DFT results

Within PBE, the (11-20) surface of MgTiNi2Bi2 (R3m) (4.3 Å film) is found to have a surface energy of 0.99 J/m2.

the Ca7Ag4Si4 (0 0 1) surface (Imm2, #44) was studied in r2SCAN, where its surface energy equals 0.56 J/m2.